Calculated properties

compound	space group	theory	result
tetragonal Pt-Zn compound Pt₃Zn	I4/mmm, tetragonal	DFT (r2SCAN)	volume of the unit cell 119.0 Å³; number of atoms in the cell 8; volume per atom 14.88 Å³
A15 Nb3Sn	Pm-3n	PET-MAD-S 1.6 (machine-learned potential)	conventional cell volume 150.2 Å³; number of atoms in the cell 8
MnP-type MoAs	-	rev-vdW-DF2	cell volume (Z = 4) 130.6 Å³
orthorhombic InOF	Fddd, orthorhombic	r2SCAN+rVV10	unit cell volume 600.5 Å³; number of formula units Z 16
trigonal Cu-Al compound CuAl₅	P3̄m1, trigonal	MACE-MPA-0 (machine-learned potential)	cell volume V 93.59 Å³; number of atoms in the cell 6
tetragonal YNbSi (yttrium niobium silicide)	P4/nmm, tetragonal	PET-OMat-S (machine-learned potential)	volume of the conventional unit cell 125.2 Å³; number of atoms in the cell 6
BaAuZn2Ga	I4mm	MACE-MPA-0 (machine-learned potential)	conventional cell volume 231.3 Å³; number of formula units Z 2; volume per atom 23.13 Å³
cubic ordered In₀.₇₅Ga₀.₂₅Sb	P4̄3m, cubic	DFT (PBE)	unit cell volume (8 atoms) 278.8 Å³